When Cu₂NiTi₃(PO₄)₆ (P1, triclinic) is calculated with r2SCAN+U, the energy above hull (E_hull) is 41 meV atom⁻¹ and the ρ is 3.46 g/cm³.
When Cs₂WOF₅ (I4mm, tetragonal) is calculated with r2SCAN+U, the energy above hull (E_hull) is 0.0 meV atom⁻¹ and the ρ is 4.83 g/cm³.
When C₄H₁₈Ca₂Cl₄O₈ (P2₁/c, monoclinic) is calculated with r2SCAN+rVV10, the energy above hull (E_hull) is 89 meV atom⁻¹, the cohesion energy is 4.06 eV per atom and the ρ is 1.83 g/cm³.
When KCdSbSe3 (P21/m) is calculated with r2SCAN+rVV10, the energy above hull (E_hull) is 36 meV atom⁻¹, the cohesion energy is 2.94 eV per atom, the ρ is 4.66 g/cm³ and the SOC-corrected formation energy is -0.743 eV per atom.
When Sc₆RhO₁₂ (R3̄, rhombohedral) is calculated with r²SCAN, the energy above hull (E_hull) is 68 meV atom⁻¹, the cohesion energy is 6.48 eV per atom and the ρ is 4.39 g/cm³.
We ran r2SCAN+U on Fr₂RbNiF₆ (I4/mmm, tetragonal) and found that its energy above hull (E_hull) is 0.0 meV atom⁻¹, its ρ is 6.03 g/cm³ and its SOC-corrected formation energy is -2.615 eV per atom.
We ran r²SCAN on Ag₂ZnAuF₆ (P1̄, triclinic) and found that its energy above hull (E_hull) is 80 meV atom⁻¹, its cohesion energy is 3.12 eV per atom, its ρ is 7.20 g/cm³ and its SOC-corrected formation energy is -1.528 eV per atom.
We ran r²SCAN on AlTi₃S₆ (P1̄, triclinic) and found that its energy above hull (E_hull) is 59 meV atom⁻¹, its cohesion energy is 5.02 eV per atom and its ρ is 3.36 g/cm³.
In the lab, BaSiO3 (orthorhombic, P212121) shows a density of 4.399 g/cm³ (298 K). When BaSiO₃ (C2/c, monoclinic) is calculated with r²SCAN, the energy above hull (E_hull) is 0.0 meV atom⁻¹, the cohesion energy is 6.29 eV per atom and the ρ is 4.14 g/cm³.
We ran r2SCAN+U on ZnMn₃O₇ (R3̄, rhombohedral) and found that its energy above hull (E_hull) is 20 meV atom⁻¹ and its ρ is 4.83 g/cm³.
When NaH₄F₅ (I4₁/a, tetragonal) is calculated with r²SCAN, the energy above hull (E_hull) is 0.0 meV atom⁻¹, the cohesion energy is 3.45 eV per atom and the ρ is 1.99 g/cm³.
When Mg₂NbPt₃Sb₃ (Cc, monoclinic) is calculated with r²SCAN, the energy above hull (E_hull) is 0.0 meV atom⁻¹, the cohesion energy is 4.60 eV per atom, the ρ is 9.74 g/cm³ and the SOC-corrected formation energy is -0.751 eV per atom.
We ran r2SCAN+U on RbTlPuCl₆ (Cc, monoclinic) and found that its energy above hull (E_hull) is 2 meV atom⁻¹ and its ρ is 4.46 g/cm³.
When K₂Cu(SeO₄)₂·6H₂O Tutton's salt is calculated with r²SCAN, the energy above hull (E_hull) is 0.0 meV atom⁻¹, the cohesion energy is 3.64 eV per atom and the ρ is 2.59 g/cm³.
When NaNpH₂Cl₈ (P1̄, triclinic) is calculated with r2SCAN+rVV10, the energy above hull (E_hull) is 15 meV atom⁻¹, the cohesion energy is 3.26 eV per atom, the ρ is 3.02 g/cm³ and the SOC-corrected formation energy is -1.505 eV per atom.
When TaSBr (F-43m) is calculated with r²SCAN, the energy above hull (E_hull) is 32 meV atom⁻¹, the cohesion energy is 5.21 eV per atom, the ρ is 7.16 g/cm³ and the SOC-corrected formation energy is -1.121 eV per atom.